Computed values

gold(001) on rock salt-structured lithium fluoride (001) was studied in r2SCAN+rVV10 with HSE06 band edges, where its ΦBn equals 7.01 eV.
β-Ga2O3(100) covered by Zr3In was studied in r2SCAN with HSE06 band edges (remark: this method failed its lab check), where its ΦBn equals 0.06 eV and its ΦBp equals 4.12 eV.
Within r2SCAN with hybrid band edges, the interface between amorphous scandium oxide and InGaSb2 (remark: a learned potential made the glass; this method failed its lab check) is found to have a ΔEc (barrier for electrons) of 2.863 eV and a ΔEv (barrier for holes) of 2.794 eV.
silicon(100) covered by trinickel silicide, with Mg segregated at the interface was studied in r2SCAN with HSE06 band edges (remark: this method failed its lab check), where its ΦBn equals 0.54 eV and its ΦBp equals 0.57 eV.
cubic ceria(111) with a hexagonal nickel antimonide (0001) overlayer was studied in r2SCAN+rVV10 with HSE06 band edges (remark: this method failed a lab check: a barrier's change between two metals on one substrate), where its ΦBn equals 0.71 eV and its ΦBp equals 2.76 eV.
Within r2SCAN+rVV10 with HSE06 band edges, the WSi2N4 monolayer/magnesium(10-10) interface (remark: this method failed a lab check: a barrier's change between two contacts, against spectra) is found to have a ΦBn of 0.44 eV and a ΦBp of 2.254 eV.
lead(111) on BaO-terminated cubic perovskite-structured barium titanate (001) was studied in r2SCAN+rVV10 with HSE06 band edges, where its ΦBn equals 2.04 eV.
rhombohedral cadmium chloride (0001) with a hcp erbium(10-11) overlayer was studied in r2SCAN+rVV10 with HSE06 band edges (remark: this method failed a lab check: a barrier's change between two metals on one substrate; 4f levels left out), where its ΦBn equals -0.147 eV and its ΦBp equals 5.01 eV.
Within r2SCAN+rVV10 with HSE06 band edges, rhombohedral KYS2(10-14) with a bcc potassium(100) overlayer (remark: this method failed a lab check: a barrier's change between two metals on one substrate) is found to have a ΦBn of 0.188 eV and a ΦBp of 3.06 eV.
tetragonal Zr3GeO8(101) with an orthorhombic AuSn4(110) overlayer was studied in r2SCAN+rVV10 with HSE06 band edges (remark: this method failed a lab check: a barrier's change between two metals on one substrate), where its ΦBn equals 1.80 eV and its ΦBp equals 3.92 eV.
W on GaN(10-10) was studied in r2SCAN with HSE06 band edges (remark: this method failed its lab check), where its ΦBn equals 0.87 eV and its ΦBp equals 2.28 eV. Experiment gives W on GaN a Schottky barrier for electrons of 0.8 eV.
Within r2SCAN with HSE06 band edges, 3C-SiC(100) covered by LaZn4 (remark: this method failed its lab check) is found to have a ΦBn of 0.57 eV and a ΦBp of 1.65 eV.